First-principles data

We ran SevenNet-l3i5 (machine-learned potential) on tetragonal HfRh2Ni [P4/mmm] and found that its unit cell volume (Z = 1) is 59.27 Å³. We ran DFT-PBEsol on rhombohedral Zr4C3 [R-3m] and found that its cell volume V (hexagonal axes) is 306.2 Å³ and its number of atoms in the cell is 21.